According to DFT-r2SCAN, RbLaF4 [#62] has a clamped-ion dielectric permittivity ε(∞) of 2.38, a lattice contribution to the permittivity ε_latt of 5.85, an optical index n of 1.54, a birefringence magnitude of 0.028, a below-bandgap Fresnel reflectance of 0.046 and an electronic polarizability αe of 7.58 Å³ per formula unit. According to DFT-r2SCAN, Li3AuO2 [P42/mnm] has a formation energy relative to the convex hull of 57 meV atom⁻¹, a cohesive energy (E_coh) of 3.83 eV atom⁻¹, a volumetric mass density of 5.80 g/cm^3 and an energy of formation including the spin-orbit interaction of -1.526 eV atom⁻¹. At the DFT-r2SCAN level, In5Ga2 [P4/mbm] shows a product of resistivity and electron mean free path along the least favourable axis of 10.1 ×10⁻¹⁶ Ω m². According to r2SCAN+D3(BJ), C12H14N4O2 [#14] (pressure: 3 GPa) (remark: doubtful) has a harmonic mean of the directional hole effective masses of 5.937 m0. At the DFT-r2SCAN level, YPt3Ga2 [P6/mmm] shows a shortest Pt–Ga distance of 2.55 Å and a shortest Y–Ga distance of 3.18 Å. According to r2SCAN with HSE06 band edges, the V_Ag defect in Ag3Sn2Ge3P6 [#217] (under the most favorable growth conditions for the defect) has a defect formation energy at the valence band maximum (q = 0) of 0.31 eV and a defect formation energy at the valence band maximum (q = -1) of 0.34 eV. According to DFT-r2SCAN, CuScF5 [#15] (T/K = 300) has a third-order force as a percentage of the second-order force for classical thermal displacements of 19, a four-phonon scattering as a percentage of all scattering of heat-carrying phonons of 20 and a coherence contribution to lattice thermal conductivity in percent of 22. According to DFT-r2SCAN, La2Pd4ZnSi3 [#115] has an absolute value of eQV_zz/h at the zinc nucleus of 11.9 MHz and a highest nuclear quadrupole resonance frequency of zinc of 3.56 MHz. According to DFT (LDA), CaSr2As2 [#164] has a computed energy gap of 0.37 eV. According to r2SCAN + SOC, CuZn2AlTe4 [#121] has an intrinsic Seebeck coefficient at 900 K of -433 μV K⁻¹. According to r2SCAN+rVV10, BaLaAuSe3 [#63] has an average on-site force constant of Ba of 58 N/m, an average on-site force constant of La of 114 N/m, an average on-site force constant of Au of 45 N/m and an average on-site force constant of Se of 86 N/m. At the r2SCAN+rVV10 level, C6H6F4N2O3 [#4] shows an average Bader volume of C of 6.4 Å^3, an average Bader volume of H of 4.1 Å^3, an average Bader volume of O of 16.0 Å^3, an average Bader volume of N of 13.3 Å^3 and an average Bader volume of F of 15.5 Å^3. According to DFT-r2SCAN, Sc6Al2N [#225] has a magnetic moment per atom of 0.09 μ_B/atom. At the DFT-PBEsol level, Ta4Zr2C3 [P3m1] shows an electronic DOS in a window of about ±0.2 eV centered on the Fermi energy of 0.720 states/eV per atom. According to DFT-PBEsol, Pb substituting for Mo in TiNbMo2 [P4/mmm] (1 in 16) (remark: doubtful) has a ΔE_sub of 0.42 eV. According to r2SCAN+rVV10, Cs2GeS3 [#12] has a DOS effective mass md* of the conduction band of 2.2 m0, an effective DOS Nc (T = 300 K) of 8.1e+19 per cm³, an energy distance from the lowest conduction band to the next of 0.46 eV, a hole mass of 3.6 m0, a hole DOS mass mdh of 3.5 m0 and a NV (300 K) of 1.6e+20 per cm³. At the r2SCAN with HSE06 band edges level, the Sr_Ag defect in AgZnPO4 (silver zinc phosphate) [#14] shows a (1+/1−) charge transition level above the VBM of 3.02 eV and a (1+/1−) charge transition level below the CBM of 0.57 eV. At the r2SCAN+rVV10 shifted to the HSE06 gap level, C22H18N4O4 [#2] shows a computed optical absorption onset relative to Eg of 0.44 eV, a direct absorption edge (α = 10 μm⁻¹) of 3.02 eV, a linear absorption coefficient (direct transitions, 589 nm) of 0.00 per μm and an ideal PCE at 0.5 μm absorber thickness (direct transitions only) of 7.9 %. At the SevenNet-l3i5 (machine-learned potential) level, Cr3B4 [#71] shows a lowest zone-centre optic mode frequency (negative when imaginary) of 152.8 cm⁻¹. At the r2SCAN+rVV10 with HSE06 band edges level, the Mg_Cd defect in MgCd4S5 [#160] (Wyckoff position 3a at (0, 0, 0.8), chemical potentials most favourable to the defect) shows a defect formation energy at the valence band maximum (q = +2) of 0.92 eV and a defect formation energy at the valence band maximum (q = 0) of 0.06 eV. According to DFT-r2SCAN, Ca2CmTaO6 [Pc] has a formation energy relative to the convex hull of 0.0 meV atom⁻¹, a cohesive energy (E_coh) of 6.68 eV atom⁻¹, a volumetric mass density of 7.52 g/cm^3, a net magnetic moment of 7 μB per formula unit and an energy of formation including the spin-orbit interaction of -3.378 eV atom⁻¹. According to DFT-r2SCAN, CaZn17Al [R3m] has a density of states at the Fermi energy of 0.28 per eV per atom. According to DFT-HSE06, C34H26 [#2] has a computed energy gap of 3.00 eV. At the r2SCAN+rVV10 with HSE06 band edges level, the V_S defect in Cd2SeS [#156] (under the most favorable growth conditions for the defect) (remark: further charges may be stable) shows a formation energy with the Fermi level at midgap of 1.34 eV. At the r2SCAN+rVV10 level, Rb3SmBi2Te6 [C2/m] shows a mean atomic volume of 38.2 A^3/atom. At the DFT-r2SCAN level, Fe3PtN [R-3m] shows an electronic DOS in a window of about ±0.4 eV centered on the Fermi energy of 0.685 states/eV per atom, a spin polarization near the Fermi level of -74.64 % and a maximum site-projected spin moment of 2.771 μB. According to DFT-r2SCAN, Zr2Ga3 [#43] has a Zr a-axis RMS displacement at 298 K of 0.067 Å, a root-mean-square displacement of zirconium atoms along b at 298 K of 0.067 Å, a u_rms of Zr along c at 298 K of 0.068 Å, a Ga a-axis RMS displacement at 298 K of 0.078 Å, a root-mean-square displacement of gallium atoms along b at 298 K of 0.078 Å and a u_rms of Ga along c at 298 K of 0.082 Å. According to DFT-r2SCAN, Ti6CrRh5 [#65] has a R(450 nm) of 47 %, a R(550 nm) of 58 %, a R(633 nm) of 60 % and a R(650 nm) of 59 %. According to DFT-r2SCAN, TmCuS2 [#62] has an electron polaron coupling constant α of 1.37, an electron polaron binding energy Ep of 46 meV, a polaron-renormalized electron effective mass of 0.96 m0, a hole Fröhlich coupling constant of 1.39, a stabilisation energy of the hole polaron of 47 meV and a polaron-renormalised hole mass of 1.1 m0. At the DFT-r2SCAN level, La8Cu2Zn [#12] shows a ħω_p of 2.76 eV, a root-mean-square Fermi velocity of 3.03 ×10⁵ m/s, a figure of merit ρ0λ of 20.9 ×10⁻¹⁶ Ω m², a smallest principal plasma frequency of 2.59 eV, a largest principal value of ωp of 2.92 eV and an electrical resistivity times electron mean free path (ρ·λ) for transport along the best axis of 18.2 ×10⁻¹⁶ Ω m². According to DFT-r2SCAN, TiP2O7 [P21/c] has an electron band mass of 3.30 m0. According to DFT-r2SCAN, YScMgAg [#99] has a width of the photon-energy range with hyperbolic dispersion of 0.00 eV and a mean interband ε″ (800–2500 nm) of 30.